First-principles data

When orthorhombic CoAlO4 (space group Cmmm) is calculated with DFT-PBEsol, the cell volume (12 atoms) is 106.1 Å³. We ran DFT-HSE06 on ilmenite-type MnNiO3 and found that its cell volume (hexagonal axes, 30 atoms) is 281.3 Å³. We ran rev-vdW-DF2 on Ge4Sb3Br3 (space group P21/m) and found that its cell volume (Z = 2) is 582.4 Å³. We ran DFT-r2SCAN on trigonal InHf2SbS6 (space group P-31m) and found that its cell volume (Z = 1) is 276.5 Å³. When B1 GeC is calculated with DFT-r2SCAN, the cell volume is 82.06 Å³, the number of formula units Z is 4 and the volume per atom is 10.26 Å³. When cubic MoCoSi (space group F-43m) is calculated with PET-OMat-S (machine-learned potential), the cell volume is 170.6 Å³ and the number of formula units Z is 4. We ran DFT-PBEsol on trigonal NaLiMgTe2 (space group P3m1) and found that its cell volume is 137.4 Å³, its number of atoms in the cell is 5 and its volume per atom is 27.48 Å³. We ran r2SCAN+rVV10 on cubic Ba12Ga3O4 (space group Im-3) and found that its cell volume is 1269 Å³, its number of atoms in the cell is 38 and its volume per atom is 33.39 Å³. We ran DFT (LDA) on tetragonal Pb2TeSe (space group P4/mmm) and found that its cell volume (4 atoms) is 118.4 Å³. We ran rev-vdW-DF2 on SnGe4SeTe4 (space group R3m) and found that its cell volume (hexagonal axes) is 827.4 Å³ and its number of atoms in the cell is 30. When rhombohedral BaGe2Te2F2 (space group R3m) is calculated with r2SCAN+rVV10, the cell volume (hexagonal axes) is 533.8 Å³ and the number of atoms in the cell is 21. When rhombohedral HgZnO2 (space group R-3m) is calculated with r2SCAN+D4, the cell volume (hexagonal axes) is 159.7 Å³, the number of formula units Z is 3 and the volume per atom is 13.31 Å³. We ran DFT-r2SCAN on orthorhombic CuRhSnSe4 (space group Imma) and found that its cell volume (Z = 4) is 609.4 Å³. When Zn2Cd4S5Se (space group P1) is calculated with SG4, the cell volume is 279.4 Å³ and the number of atoms in the cell is 12. When monoclinic Al2GaS3 (space group C2/m) is calculated with PET-OMAD-S+D3(BJ) (machine-learned potential), the cell volume is 487.3 Å³ and the number of atoms in the cell is 24. We ran PET-MAD-S 1.6 (machine-learned potential) on rhombohedral Ga3AlNAs3 (space group R3m) and found that its cell volume (hexagonal axes) is 475.9 Å³, its number of formula units Z is 3 and its volume per atom is 19.83 Å³.